DFT results

Ba₃Gd₂MoO₉ (#15) by r2SCAN => Neel temperature 0.81 K, mean field temperature 1.4 K, Curie Weiss temperature -0.75 K, magnon bandwidth 0.12 meV, fastest magnon speed 0.040 km/s, slowest magnon speed 0.02 km/s
La₂YSnN (#123) by PET-OMAD-S (machine-learned potential) => shear modulus (Hill average) 25.03 GPa, Young's modulus (Hill average) 67.35 GPa, elastic constant C11 127.7 GPa, elastic constant C12 23.19 GPa, elastic constant C13 56.93 GPa, elastic constant C33 132.4 GPa